We ran r2SCAN+rVV10 on RbSO2Br (Pmmn, no. 59) and found that its energy above the ground-state hull is 33 meV/atom, its cohesive energy (E$_{coh}$) is 3.70 eV atom⁻¹ and its D$_{calc}$ is 3.25 g/cm^3.
When C$_{30}$H$_{32}$N$_6$NiO$_4$P$_2$S$_4$ (P$\bar{1}$) is calculated with r2SCAN+rVV10, the energy above the ground-state hull is 262 meV/atom, the cohesive energy (E$_{coh}$) is 4.81 eV atom⁻¹ and the D$_{calc}$ is 1.56 g/cm^3.
We ran r2SCAN+rVV10 on Rb$_2$ScUSe$_4$ (P2/m) and found that its energy above the ground-state hull is 19 meV/atom, its cohesive energy (E$_{coh}$) is 4.56 eV atom⁻¹, its D$_{calc}$ is 5.40 g/cm^3 and its formation energy per atom including spin-orbit coupling is -1.711 eV atom⁻¹.
When langasite-type Sr$_3$Ga$_3$NbSi$_2$O$_{14}$ is calculated with r2SCAN meta-GGA, the energy above the ground-state hull is 0.0 meV/atom, the cohesive energy (E$_{coh}$) is 5.91 eV atom⁻¹ and the D$_{calc}$ is 4.63 g/cm^3. Measurements on it find a density of 4.65 g/cm³ (langasite type, single crystal, 298 K).
When CsGaHP$_3$O$_{10}$ (C2) is calculated with r2SCAN meta-GGA, the energy above the ground-state hull is 0.0 meV/atom, the cohesive energy (E$_{coh}$) is 5.05 eV atom⁻¹ and the D$_{calc}$ is 3.30 g/cm^3. Measurements on CsGaHP3O10 (orthorhombic) find a density of 3.302 g/cm³ (calculated from X-ray cell).
We ran r2SCAN meta-GGA on CdCrPa$_2$O$_8$ (I$\bar{4}$) and found that its energy above the ground-state hull is 75 meV/atom, its cohesive energy (E$_{coh}$) is 6.31 eV atom⁻¹, its D$_{calc}$ is 8.28 g/cm^3 and its formation energy per atom including spin-orbit coupling is -2.985 eV atom⁻¹.
When Pb$_2$Cu(BO$_3$)$_2$ (P2$_1$/c) is calculated with r2SCAN meta-GGA, the energy above the ground-state hull is 5 meV/atom, the cohesive energy (E$_{coh}$) is 5.36 eV atom⁻¹, the D$_{calc}$ is 7.09 g/cm^3 and the formation energy per atom including spin-orbit coupling is -1.758 eV atom⁻¹. In the lab, it shows a density of 7.172 g/cm³ (X-ray density).
When CoSe (P$\bar{3}$m1) is calculated with r2SCAN+rVV10, the energy above the ground-state hull is 100 meV/atom, the cohesive energy (E$_{coh}$) is 4.05 eV atom⁻¹ and the D$_{calc}$ is 5.53 g/cm^3. Experiment gives CoSe (P63/mmc) a cohesive energy of 721 kJ/mol (heats of formation) and a density of 7.65 g/cm³ (288 to 298 K).
When Cs$_5$Se$_2$I (I4/mcm) is calculated with r2SCAN+rVV10, the energy above the ground-state hull is 34 meV/atom, the cohesive energy (E$_{coh}$) is 2.75 eV atom⁻¹, the D$_{calc}$ is 4.34 g/cm^3 and the formation energy per atom including spin-orbit coupling is -1.403 eV atom⁻¹.
When La$_3$Ti$_4$O$_{12}$ (Pnma) is calculated with r2SCAN+U, the energy above the ground-state hull is 11 meV/atom and the D$_{calc}$ is 5.65 g/cm^3.
When Li2NpPuN4 (I-4m2) is calculated with r2SCAN meta-GGA, the energy above the ground-state hull is 0.0 meV/atom, the cohesive energy (E$_{coh}$) is 4.98 eV atom⁻¹, the D$_{calc}$ is 8.80 g/cm^3 and the formation energy per atom including spin-orbit coupling is -1.299 eV atom⁻¹.
When Cs$_2$Pr$_2$PaSe$_6$ (C2/m) is calculated with r2SCAN+rVV10 (remark: 4f levels left out), the energy above the ground-state hull is 13 meV/atom, the D$_{calc}$ is 5.11 g/cm^3, the total magnetization excluding 4f moments is 1 μB per formula unit and the formation energy per atom including spin-orbit coupling is -1.904 eV atom⁻¹.
We ran r2SCAN+U on FeBO3 (P21/c) and found that its energy above the ground-state hull is 132 meV/atom and its D$_{calc}$ is 3.48 g/cm^3. In the lab, FeBO3 (trigonal, R-3c) shows a density of 4.28 g/cm³ (298 K, X-ray density).
We ran r2SCAN+U on CaFe2(P2O7)2 (P-1) and found that its energy above the ground-state hull is 0.0 meV/atom and its D$_{calc}$ is 3.29 g/cm^3.
When Cd$_4$OF$_6$ (P4$_2$/nmc) is calculated with r2SCAN meta-GGA, the energy above the ground-state hull is 0.0 meV/atom, the cohesive energy (E$_{coh}$) is 3.40 eV atom⁻¹ and the D$_{calc}$ is 6.31 g/cm^3.
When Tl$_2$RaBr$_8$ (C2/m) is calculated with r2SCAN+rVV10, the energy above the ground-state hull is 57 meV/atom, the cohesive energy (E$_{coh}$) is 2.70 eV atom⁻¹, the D$_{calc}$ is 5.14 g/cm^3 and the formation energy per atom including spin-orbit coupling is -1.038 eV atom⁻¹.
We ran r2SCAN+rVV10 on C21H48N3NaZn (P1) and found that its energy above the ground-state hull is 105 meV/atom, its cohesive energy (E$_{coh}$) is 4.08 eV atom⁻¹ and its D$_{calc}$ is 1.17 g/cm^3.
We ran r2SCAN+rVV10 on TlAg$_2$TcCl$_8$ (P$\bar{1}$) and found that its energy above the ground-state hull is 60 meV/atom, its cohesive energy (E$_{coh}$) is 3.05 eV atom⁻¹, its D$_{calc}$ is 4.60 g/cm^3 and its formation energy per atom including spin-orbit coupling is -0.883 eV atom⁻¹.
When K$_3$MgPu$_2$O$_9$ (P$\bar{3}$m1) is calculated with r2SCAN meta-GGA, the energy above the ground-state hull is 53 meV/atom, the cohesive energy (E$_{coh}$) is 4.89 eV atom⁻¹, the D$_{calc}$ is 6.05 g/cm^3 and the formation energy per atom including spin-orbit coupling is -2.541 eV atom⁻¹.
When Na$_3$Al(PO$_4$)$_2$ (C2/m) is calculated with r2SCAN meta-GGA, the energy above the ground-state hull is 0.0 meV/atom, the cohesive energy (E$_{coh}$) is 5.21 eV atom⁻¹ and the D$_{calc}$ is 3.15 g/cm^3.
When MnFe$_3$(PO$_4$)$_4$ (Pc) is calculated with r2SCAN+U, the energy above the ground-state hull is 7 meV/atom and the D$_{calc}$ is 3.63 g/cm^3.
We ran r2SCAN+rVV10 on CICl$_2$F$_3$ (Cmce) and found that its energy above the ground-state hull is 149 meV/atom, its cohesive energy (E$_{coh}$) is 3.14 eV atom⁻¹, its D$_{calc}$ is 3.11 g/cm^3 and its formation energy per atom including spin-orbit coupling is -1.078 eV atom⁻¹.
We ran r2SCAN meta-GGA on Rb$_2$CoH$_5$ (P4/mmm) and found that its energy above the ground-state hull is 65 meV/atom, its cohesive energy (E$_{coh}$) is 2.41 eV atom⁻¹ and its D$_{calc}$ is 3.02 g/cm^3.
We ran r2SCAN+rVV10 on PaTeI$_2$ (Cm) and found that its energy above the ground-state hull is 100 meV/atom, its cohesive energy (E$_{coh}$) is 4.06 eV atom⁻¹, its D$_{calc}$ is 6.50 g/cm^3 and its formation energy per atom including spin-orbit coupling is -0.992 eV atom⁻¹.
We ran r2SCAN+U on ZnCoMnF$_6$ (P$\bar{3}$1c) and found that its energy above the ground-state hull is 15 meV/atom and its D$_{calc}$ is 4.51 g/cm^3.
We ran r2SCAN+rVV10 on Ba$_2$LuS$_3$Br (P4/nmm) and found that its energy above the ground-state hull is 35 meV/atom, its cohesive energy (E$_{coh}$) is 5.26 eV atom⁻¹ and its D$_{calc}$ is 4.97 g/cm^3.
We ran r2SCAN meta-GGA on sarabauite CaSb$_{10}$O$_{10}$S$_6$ and found that its energy above the ground-state hull is 0.0 meV/atom, its cohesive energy (E$_{coh}$) is 3.90 eV atom⁻¹, its D$_{calc}$ is 4.81 g/cm^3 and its formation energy per atom including spin-orbit coupling is -1.161 eV atom⁻¹. In the lab, it shows a density of 4.99 g/cm³ (sarabauite, calculated from X-ray cell).
When C2H8Cl3CuN (P-1) is calculated with r2SCAN+rVV10, the energy above the ground-state hull is 60 meV/atom, the cohesive energy (E$_{coh}$) is 3.60 eV atom⁻¹ and the D$_{calc}$ is 2.10 g/cm^3.
When KNaPb$_2$Cl$_6$ (R3) is calculated with r2SCAN+rVV10, the energy above the ground-state hull is 61 meV/atom, the cohesive energy (E$_{coh}$) is 3.33 eV atom⁻¹, the D$_{calc}$ is 3.78 g/cm^3 and the formation energy per atom including spin-orbit coupling is -1.656 eV atom⁻¹.
We ran r2SCAN+rVV10 on SrPuBr$_4$ (R$\bar{3}$m) and found that its energy above the ground-state hull is 20 meV/atom, its cohesive energy (E$_{coh}$) is 4.03 eV atom⁻¹, its D$_{calc}$ is 5.58 g/cm^3 and its formation energy per atom including spin-orbit coupling is -2.033 eV atom⁻¹.
When K2LaInBr6 (P21/c) is calculated with r2SCAN+rVV10, the energy above the ground-state hull is 67 meV/atom, the cohesive energy (E$_{coh}$) is 3.58 eV atom⁻¹ and the D$_{calc}$ is 3.73 g/cm^3.
We ran r2SCAN+rVV10 on C$_{12}$H$_{15}$Br$_3$ (P$\bar{1}$) and found that its energy above the ground-state hull is 81 meV/atom, its cohesive energy (E$_{coh}$) is 4.50 eV atom⁻¹ and its D$_{calc}$ is 2.13 g/cm^3.